DFT results

| formula | space group | functional | remark | result |
|---|---|---|---|---|
| chalcopyrite copper gallium diselenide | - | PBEsol | - | cell volume V 343.5 Å³; number of atoms in the cell 16 |
| silica (SiO2) | I-4 | BKS (force field) | doubtful | cell volume V (24 atoms) 370.0 Å³ |
| Al2GaCu5 | I4/mmm | PBEsol | - | cell volume V 198.6 Å³; number of formula units Z 2 |
| Ni4B3 | Pnma | PBEsol | - | cell volume V (Z = 4) 228.4 Å³; volume per atom 8.158 Å³ |
| Zr2CoGe2 | C2/m | r²SCAN+rVV10 | - | cell volume V 332.7 Å³; number of formula units Z 4 |
| Ti3La2Li2O10 | I4/mmm | PET-OMat-S (machine-learned potential) | - | cell volume V (Z = 2) 401.3 Å³; volume per atom 11.80 Å³ |
| C2H20CdN6O12S2 | P-1 | r²SCAN+rVV10 | - | cell volume V (43 atoms) 368.1 Å³ |
| Ta3B2 | P4/mbm | r²SCAN | - | cell volume V (10 atoms) 125.6 Å³ |
| NiCo2Si6 | P-3m1 | PBEsol | - | cell volume V 113.3 Å³; number of formula units Z 1 |
| magnesium telluride (MgTe) | F-43m | PBE | - | cell volume V 275.5 Å³; number of formula units Z 4; volume per atom 34.44 Å³ |
| In3AlPAs3 | Pm | PBEsol | - | cell volume V (8 atoms) 208.3 Å³ |
| In3ScS6 | R3 | r²SCAN+rVV10 | - | cell volume V (hexagonal axes) 654.6 Å³; number of formula units Z 3 |
| L10 CuNi | - | PBE | - | cell volume V 22.54 Å³; number of atoms in the cell 2; volume per atom 11.27 Å³ |
| TlPdPt | C2/m | PBEsol | - | cell volume V (Z = 4) 203.8 Å³ |
| Gd2CrO4 | Cmce | r²SCAN+U | - | cell volume V 373.0 Å³; number of formula units Z 4 |
| Hg2Pd2La | Fmmm | r²SCAN | - | cell volume V 448.8 Å³; number of formula units Z 4 |
| AlWO4 | I41md | r²SCAN | - | cell volume V (Z = 4) 241.0 Å³; volume per atom 10.04 Å³ |
| Mo2TaZr2Hf | Imm2 | PBEsol | - | cell volume V (12 atoms) 227.9 Å³; volume per atom 18.99 Å³ |
| Ga2V6C | P4/mmm | PET-OMat-S (machine-learned potential) | - | cell volume V (9 atoms) 116.4 Å³ |
| ordered AlP0.5As0.5 | P-4m2 | PBEsol | - | cell volume V (4 atoms) 86.62 Å³ |
| Sn8Ni7Cu | P-3m1 | SevenNet-0 (machine-learned potential) | - | cell volume V 282.2 Å³; number of atoms in the cell 16; volume per atom 17.64 Å³ |
| magnesium pyrosulfate (MgS2O7) | P-1 | HSE06 | - | cell volume V (20 atoms) 275.2 Å³ |
| B1 silver bromide | - | PBE | - | cell volume V (8 atoms) 199.6 Å³; volume per atom 24.95 Å³ |
| Zn2Ca | Fd-3m | AM05 | - | cell volume V 443.0 Å³; number of atoms in the cell 24 |
| AgCuLiCsBr4 | C2 | PBEsol | doubtful: two programs disagree under PBEsol | cell volume V (Z = 2) 497.2 Å³ |
| B3AlNAs3 | Amm2 | r²SCANh | - | cell volume V (Z = 2) 210.0 Å³ |
| GaScGe | Cmcm | r²SCAN | - | cell volume V (Z = 4) 217.1 Å³; volume per atom 18.09 Å³ |
| Ca3SiO | Imma | AM05 | - | cell volume V 408.8 Å³; number of formula units Z 4 |
| BeLiN | P21/c | r²SCAN | - | cell volume V (Z = 4) 100.8 Å³ |
| TaP4 | P4/mmm | AM05 | - | cell volume V 81.36 Å³; number of formula units Z 1 |
| lanthanum digermanide (LaGe2) | P-3m1 | PBEsol | - | cell volume V (Z = 1) 69.57 Å³ |
| vacancy-ordered double perovskite cesium tin(IV) chloride | - | PBE | - | cell volume V 1243 Å³; number of formula units Z 4 |